DFT results

When N_{i} diffusion in zinc blende ZnS (singly positive, unpaired electrons: 2) is calculated with DFT-r2SCAN (remark: If the spin changes on the way, to 0 unpaired electrons, the barrier in r2SCAN could be as low as 1.32 eV; If the spin changes on the way, to 0 unpaired electrons, the barrier in HSE06 could be as low as 1.35 eV; In r2SCAN, in the smaller cell, this record's own spin lies at only 1.59 eV at the highest saddle of the path with 0 unpaired electrons; this method missed its lab check), the migration energy for three-dimensional diffusion is 1.92 eV.
We ran RPA+ on HSE06's orbitals on Li_{i} diffusion in bixbyite In2O3 (singly positive) (remark: this method missed its lab check) and found that its migration energy for three-dimensional diffusion is 0.46 eV.
We ran DFT-HSE06 on diffusion of the Ga_{Zn}-V_{Zn} complex in wurtzite ZnO (singly negative) (remark: this method missed its lab check) and found that its (0 0 1) in-plane migration barrier is 1.55 eV.
We ran DFT-HSE06 on B_{i} diffusion in anatase TiO2 (triply positive) (remark: this method missed its lab check) and found that its migration energy for three-dimensional diffusion is 1.02 eV.